Computed values

Formula & Symmetry & Case & Method & Result & measured \\
\hline
RuIr₃Co₃ & P6₃/m & - & DFT-r2SCAN & density of states within about 0.4 eV of the Fermi level 1.090 states/eV per atom; spin polarisation near the Fermi level 0.87 %; largest spin moment on one atom 1.896 μB & - \\
Mg₂Ga₂S₅ & P3̄m1 & electrons & HSE06 with spin–orbit coupling & Seebeck coefficient at 600 K (doping 1e+18 per cm³) -412 μV/K; Seebeck coefficient at 600 K (doping 1e+19 per cm³) -222 μV/K; Seebeck coefficient at 600 K (doping 1e+20 per cm³) -82 μV/K & - \\
CrGeF₆ & P1̄ & lattice fixed to that of CuGeF₆ & MACE-MPA-0 (machine-learned potential) & lowest optical phonon at the zone centre (negative if imaginary) 97.46 cm⁻¹ & - \\
Cs₃Rb₂PuF₉ & P3̄m1 & - & r2SCAN+U & net moment 0.27 μB per atom & - \\
β-yttrium pyrosilicate & - & - & DFT-r2SCAN & distance to the next valence band 0.07 eV & - \\
Cu₂Fe₂Br₇ & C2/c & - & r2SCAN+U+rVV10 & computed band gap 0.15 eV & - \\
Ba₄InSbO₈ & Cmmm & - & DFT-r2SCAN & mean electron mass 0.43 electron masses & - \\
AlTaO4 & C2/m & interstitial Ta, in the growth that favours it most & r2SCAN with HSE06 band edges & formation energy with Fermi level at valence band top (charge +5) -12.84 eV; formation energy with Fermi level at valence band top (charge +4) -10.55 eV; formation energy with Fermi level at valence band top (charge +3) -7.63 eV; formation energy with Fermi level at valence band top (charge +2) -3.83 eV; formation energy with Fermi level at valence band top (charge +1) 0.01 eV; formation energy with Fermi level at valence band top (charge 0) 4.60 eV & - \\
Fr₂NaPuI₆ & Fm3̄m & - & r2SCAN+rVV10 & volume 46.0 Å³ per atom & - \\
cubic barium zirconate & Pm3̄m & - & r2SCAN0 & computed band gap 5.87 eV & band gap = 5.3 eV (cubic perovskite) \\
Sr₃In(BO₃)₃ & R3̄ & - & DFT-r2SCAN & bulk over shear modulus 1.92; longitudinal sound speed 5.70 km/s; transverse sound speed 3.16 km/s; mean sound speed 3.52 km/s; Debye temperature 454 K; minimum lattice thermal conductivity 1.3 W/(m K) & - \\
BaV₁₂S₁₆ & Cm & - & DFT-r2SCAN & net moment 0.00 μB per atom & - \\